Calculations on Pb₂NO₃F₃ (space group Cm) (wavelength: 1064) with crystal optics for second-harmonic generation (r²SCAN+rVV10's bands, shifted to HSE06's gap) yield a SHG walk-off angle (best PM direction, 1064 nm fundamental) of 3.2 degrees, a birefringence Δn at 1064 nm of 0.116 and a min. phase-matched λ2ω of 274 nm. With crystal optics for second-harmonic generation (r²SCAN's bands, shifted to HSE06's gap), we obtain for Al₂Li₂SiS₆ (space group Cc) (wavelength: 1064) a SHG walk-off angle (best PM direction, 1064 nm fundamental) of 0.1 degrees, a birefringence Δn at 1064 nm of 0.058 and a min. phase-matched λ2ω of 504 nm.